Computed values

compound & symmetry & method & remark & enthalpy of formation [eV/atom] \\
\hline
BaSrCdB$_2$O$_6$ & No. 8 & vdW-DF-C09 & doubtful: it includes the strain energy of another functional's geometry & -2.71 \\